Computed values

VB/Ge(110) by r²SCAN → specific interface energy γ_i 1.80 J m⁻²
LiInI2 (space group Pnma) by r2SCAN+rVV10 → V_zz at the Li nucleus 0.037 ×10²¹ V/m², (V_xx − V_yy)/V_zz at the Li site 0.56, magnitude of C_Q(Li) 0.036 MHz, highest Li NQR frequency 0.019 MHz, V_zz at the In nucleus 3.33 ×10²¹ V/m², (V_xx − V_yy)/V_zz at the In site 0.02
VBr2 (space group P-3m1, No. 164) by HSE06 → size of the largest magnetic moment inside any vanadium atomic sphere 2.58 μB
MoSrSiO6 (space group P2, No. 3) by r²SCAN → computed direct gap E_g^dir 2.05 eV
β-Li3N (space group P63/mmc) by r²SCAN (remark: has imaginary modes) → maximum imaginary frequency in the phonon spectrum (given as negative) -67 cm-1, largest phonon frequency in the Brillouin zone 706 cm-1, highest LO phonon frequency at Γ 654 cm-1
AuCu2Si (space group Pnma, No. 62) by r²SCAN → reflection dip wavelength λ_dip 700 nm, reflectivity at the bottom of the spectral dip 53 %
A15 InNb3, (110) plane strained biaxially by -0.5% by HSE06 → density of states within about 0.2 eV of the Fermi energy 1.170 states/eV per atom, strain-induced change in total energy -0.906 meV atom⁻¹, average in-plane stress (σ_xx + σ_yy)/2 (tensile > 0) 0.714 GPa
Ba2ScIrO6 (space group Fm-3m) by r²SCAN → shear modulus G 92.7 GPa, tensile modulus 234 GPa, Poisson's ratio ν 0.26, density 7.47 g/cm3, B 164 GPa, universal anisotropic index 0.02
Sc6GeTe5 (space group C2/m) by r²SCAN → second-order elastic constant C46 12.6 GPa
ordered Ga0.25Al0.75N (space group Pm, No. 6), Fe_Ga defect, optimal growth conditions for forming the defect by r2SCAN with HSE06 band edges → defect formation energy E^f for a mid-gap Fermi level 1.39 eV
SnGe2O4 (space group P42/mbc) by r2SCAN shifted to the HSE06 gap → static refractive index n(0) 2.10, high-frequency dielectric constant 4.40, RI at 589 nm 2.19, birefringence in the long-wavelength limit 0.061, Δn(589 nm) 0.052, lowest photon energy with direct absorption coefficient α_dir ≥ 1 μm⁻¹ 2.71 eV
CoBe3Se4 (space group I-42m, No. 121) by r²SCAN → density 4.56 g/cm3, E_hull (compound itself excluded from the hull) 26 meV atom⁻¹, atomization energy per atom 4.03 eV atom⁻¹
Ra5ThAu2Hg2 (space group P4/mmm) by PBEsol with the coupling to phonons → Sommerfeld coefficient 38.07 mJ/(mol K²)
Fe8Ta3Sc (space group R3m, No. 160) by r²SCAN → ⟨q_Bader⟩(Sc) 1.50 e, ⟨q_Bader⟩(Ta) 0.77 e, ⟨q_Bader⟩(Fe) -0.48 e
Bi4Pd (space group P4/nbm, No. 125) by r2SCAN+rVV10 → avg. Bader vol. (Pd) 20.4 Å3, avg. Bader vol. (Bi) 29.6 Å3
Ag5Mg4 (space group P63/mcm, No. 193) by r²SCAN → interband part of Im ε(ω) at a photon energy of 0.5 eV 99, interband part of Im ε(ω) at a photon energy of 0.75 eV 33, interband part of Im ε(ω) at a photon energy of 1 eV 18, interband part of Im ε(ω) at a photon energy of 1.25 eV 22, interband part of Im ε(ω) at a photon energy of 1.5 eV 15, interband part of Im ε(ω) at a photon energy of 2 eV 13
ordered VI1.5Br1.5 (space group Pm, No. 6) by r2SCAN+U+rVV10 shifted to the HSE06 gap → principal refractive index at 589 nm (14° from a) 2.52, index of refraction at 589 nm for light polarized 43° from the c-axis 2.79, RI at 589 nm (along b) 2.86
BaMoO4(001)/tetragonal HfO2(001) stack by r2SCAN+rVV10 → W_sep 1.17 J m⁻², shortest interatomic distance across the interface 2.08 Å, interface dipole Δ -1.47 eV
Al3CuPr (space group I4mm, No. 107) by r²SCAN → vibrational free energy F_vib at T = 50 K 38 meV atom⁻¹, vibrational free energy F_vib at T = 100 K 36 meV atom⁻¹, vibrational free energy F_vib at T = 200 K 21 meV atom⁻¹, vibrational free energy F_vib at T = 298 K -4 meV atom⁻¹, vibrational free energy F_vib at T = 600 K -123 meV atom⁻¹, vibrational free energy F_vib at T = 1000 K -339 meV atom⁻¹
CdTlF2Br (space group P4mm, No. 99) by rev-vdW-DF2 → atomic volume 24.2 Å³/atom
IrSrO4 (space group P21/c, No. 14) by HSE06 → computed energy gap 2.01 eV
GaHf4GeC2 (space group P-6m2, No. 187) by OFR2 → E_f -0.89 eV atom⁻¹
In2TlRbI2Cl2 (space group P2/m, No. 10) by optB88-vdW (remark: doubtful) → conduction-band effective mass 0.45 mₑ
theta-Al2O3, V_O-Ga_Al by HSE06 → net spin moment at charge 0 0 μB, net spin moment at charge -1 1 μB, net spin moment at charge -2 0 μB